DFT results

rhombohedral CdPdF<sub>6</sub> (R-3, rhombohedral) | r2SCAN | C<sub>15</sub>: 10.0 GPa